PBEsol with the coupling to phonons run on Sc2ZrC2 [#166] finished: Sommerfeld coefficient = 5.96 mJ/(mol K²)
PBEsol with the coupling to phonons run on BaRh3Ga2 [#191] finished: Sommerfeld coefficient = 8.64 mJ/(mol K²)
PBEsol with the coupling to phonons run on BaPtCdIn2 [#107] finished: Sommerfeld coefficient = 13.09 mJ/(mol K²)
PBEsol with the coupling to phonons run on RhHg2 [#139] finished: Sommerfeld coefficient = 3.27 mJ/(mol K²)